Simulation summary

At the r²SCAN level, a neutral O interstitial in TiNbV (P4/nmm) (24-atom cell) shows a largest shift of a host atom of 0.331 Å.
At the r²SCAN level, the neutral O interstitial (O_{i}) in MgSnFeF6 (C2, No. 5) (27-atom cell) shows a largest shift of a host atom of 2.983 Å.
At the r²SCAN level, the neutral Kr interstitial (Kr_{i}) in FrSrF3 (Pm-3m, No. 221) (35-atom cell) shows a largest shift of a host atom of 0.829 Å.
According to r²SCAN, a neutral N interstitial in ZrTa2Nb3 (P4/mmm) (24-atom cell) has a largest shift of a host atom of 0.193 Å.
According to GGA-PBEsol, neutral interstitial Au (Au_{i}) in AuSn3 (C2, No. 5) (32-atom cell) has a largest shift of a host atom of 0.888 Å.
According to r²SCAN, neutral interstitial Al (Al_{i}) in InGa5Al2N8 (P-4m2, No. 115) (32-atom cell) has a largest shift of a host atom of 0.685 Å.
According to r²SCAN, the neutral C interstitial (C_{i}) in SrZnBi2 (I4/mmm, No. 139) (32-atom cell) has a largest shift of a host atom of 0.337 Å.
At the r²SCAN level, the neutral Li interstitial (Li_{i}) in KBaVF6 (P3m1, No. 156) (27-atom cell) shows a largest shift of a host atom of 0.239 Å.
At the GGA-PBEsol level, the neutral N interstitial (N_{i}) in TaC (I4/mmm, No. 139) (under -1.6% of biaxial strain in the (001) plane, 32-atom cell) shows a largest shift of a host atom of 0.237 Å.
At the r²SCAN level, the neutral He interstitial (He_{i}) in Pd9Ag2Sn (P4/mmm, No. 123) (24-atom cell) shows a largest shift of a host atom of 0.164 Å.